| Crystal | Space group | Theory | Linear specific heat coefficient γ [mJ/(mol K²)] | measured |
|---|---|---|---|---|
| AlB2-type B2Nb | - | PBEsol+DMFT | 2.613 | Sommerfeld coefficient = 2.361 mJ/(mol K²) |
| AsCuN2 | #1 | PBEsol+DMFT | 3.184 | - |